First-principles data

formula & symmetry & theory & result \\
\hline
AsIn$_{3}$PSb & Imm2, #44 & DFT-LDA & volume of the conventional unit cell (Z = 2) 337.9 Å³; volume per atom 28.16 Å³ \\
WNbS4 & P-6m2 & PBE+D3(BJ) & volume of the conventional unit cell 108.0 Å³; number of atoms in the cell 6; volume per atom 18.01 Å³ \\